First-principles data

* orthorhombic Ga3 Ru2 Sr1 in Cmcm: r²SCAN elastic constant (C11) 125 GPa, elastic constant (C12) 71.7 GPa, elastic constant (C13) 61.7 GPa, elastic constant (C22) 158 GPa, elastic constant (C23) 111 GPa, elastic constant (C33) 174 GPa
* CoRhS4 in P21/c: r²SCAN elastic constant (C11) 230 GPa, elastic constant (C12) 65.8 GPa, elastic constant (C13) 68.0 GPa, elastic constant (C22) 255 GPa, elastic constant (C23) 62.7 GPa, elastic constant (C33) 250 GPa
* monoclinic Br3 Cr1 Cs1 in C2/c: r2SCAN+U+rVV10 elastic constant (C44) 3.1 GPa, elastic constant (C55) 6.1 GPa, elastic constant (C66) 12.0 GPa, elastic constant (C15) 0.9 GPa, elastic constant (C25) -0.2 GPa, elastic constant (C35) -3.8 GPa
* orthorhombic Ag6 Ba5 Sr1 in Cmmm: r²SCAN elastic constant (C11) 44.3 GPa, elastic constant (C12) 16.8 GPa, elastic constant (C13) 18.6 GPa, elastic constant (C22) 43.3 GPa, elastic constant (C23) 18.4 GPa, elastic constant (C33) 41.5 GPa
* tetragonal Au1 Sb2 Sm1 in P4/nmm: r2SCAN+rVV10 elastic constant (C11) 131 GPa, elastic constant (C12) 59.7 GPa, elastic constant (C13) 63.2 GPa, elastic constant (C33) 97.4 GPa, elastic constant (C44) 33.0 GPa, elastic constant (C66) 46.4 GPa
* TaV2O6 in P1: r2SCAN+U elastic constant (C24) 6.2 GPa, elastic constant (C25) 10.7 GPa, elastic constant (C26) -17.2 GPa, elastic constant (C34) 0.5 GPa, elastic constant (C35) 20.5 GPa, elastic constant (C36) -3.5 GPa
* monoclinic Au1 Mg4 Rh1 in C2/m: r²SCAN elastic constant (C11) 88.0 GPa, elastic constant (C12) 52.6 GPa, elastic constant (C13) 39.9 GPa, elastic constant (C22) 125 GPa, elastic constant (C23) 70.2 GPa, elastic constant (C33) 114 GPa
* C12H16N4NiO4S in C2/c: r2SCAN+rVV10 elastic constant (C46) 0.6 GPa
* hexagonal Ge1 Ni3 V2 in P6_3/mmc: r²SCAN elastic constant (C11) 340 GPa, elastic constant (C12) 108 GPa, elastic constant (C13) 132 GPa, elastic constant (C33) 379 GPa, elastic constant (C44) 87.1 GPa
* PrTa3O9 in P21/m: r²SCAN elastic constant (C11) 260 GPa, elastic constant (C12) 59.0 GPa, elastic constant (C13) 122 GPa, elastic constant (C22) 377 GPa, elastic constant (C23) 37.2 GPa, elastic constant (C33) 238 GPa
* orthorhombic Ag1 Au1 N2 Sr4 in Amm2: r²SCAN elastic constant (C11) 95.7 GPa, elastic constant (C12) 26.3 GPa, elastic constant (C13) 33.2 GPa, elastic constant (C22) 84.8 GPa, elastic constant (C23) 25.2 GPa, elastic constant (C33) 82.1 GPa
* triclinic Ag1 Bi3 O10 P2 in P1: r²SCAN elastic constant (C24) 10.0 GPa, elastic constant (C25) -1.7 GPa, elastic constant (C26) -14.0 GPa, elastic constant (C34) -4.7 GPa, elastic constant (C35) -15.9 GPa, elastic constant (C36) 17.7 GPa